Crystal & Symmetry & System & Theory & Remark & Specific surface energy [J/m^2] \\
\hline
(1$\bar{1}$0) Mg$_4$La$_3$Sb$_5$O$_{21}$ surface & P1, #1 & - & r²SCAN & may be polar & 1.29 \\
Nb3Ag & C2/m & (001) surface & r²SCAN & - & 0.86 \\
(100) B1 barium selenide surface & - & top layer BaSe, then BaSe & r2SCAN+rVV10 & - & 0.44 \\
(10$\bar{1}$4) MnZnO$_3$ surface & R3c, #161 & - & r²SCAN & may be polar & 1.46 \\
BaAuO2 & C2/m & (001) surface & r²SCAN & - & 0.68 \\
NbNiSi & Cmcm & (111) surface & r²SCAN & - & 2.58 \\
(010) PdBeF$_6$ surface & P2$_1$/c, #14 & - & r²SCAN & - & 0.35 \\
Sc2B3C & Cmcm & (131) surface & r²SCAN & - & 1.86 \\
(221) TcCuO$_4$ surface & P$\bar{4}$3m, #215 & - & r2SCAN+U+rVV10 & - & 0.47 \\
(111) Os$_2$Ti$_4$O surface & Fd$\bar{3}$m, #227 & - & r²SCAN & - & 2.33 \\
(01$\bar{1}$5) ZrAg$_2$TeO$_6$ surface & R$\bar{3}$, #148 & - & r²SCAN & - & 1.13 \\
Sr2Nb5O9 & P4/mmm & (100) surface & r²SCAN & - & 1.33 \\
(311) Mo$_2$MgO$_4$ surface & Fd$\bar{3}$m, #227 & - & r2SCAN+U & may be polar & 1.79 \\
V4Fe8Ga3Si & Pm-3m & (111) surface & r²SCAN & - & 2.46 \\
(0001) NbTi$_3$O$_6$ surface & R3, #146 & - & r²SCAN & - & 1.35 \\
(100) CdAs surface & Pbca, #61 & - & r²SCAN & - & 0.47 \\
(11$\bar{2}$4) AuBaP surface & P6$_3$/mmc, #194 & - & r2SCAN+rVV10 & - & 0.80 \\
(101) Ag$_4$Ba$_4$Ge$_2$Te$_9$ surface & Pbam, #55 & - & r²SCAN & - & 0.40 \\
Ca2InTaO6 & R3 & (01-12) surface & r²SCAN & may be polar & 1.41 \\
NiV2O6 & C2/m & (10-1) surface & r2SCAN+U & - & 0.62 \\
vanadium(V) oxide (V$_2$O$_5$) & P4$_2$/mbc, #135 & (201)-oriented surface & r²SCAN & - & 0.27 \\
(110) RhIr$_5$ surface & Amm2, #38 & 6.9 Å thin film & PET-OMat-S (machine-learned potential) & - & 2.59 \\
(001) LaBrI$_2$ surface & P2$_1$/m, #11 & 22.5 Å thin film & r²SCAN & - & 0.05 \\
(10$\bar{1}$) FeB$_4$O$_7$ surface & P2$_1$/m, #11 & top layer O, then B & r2SCAN+U & - & 0.89 \\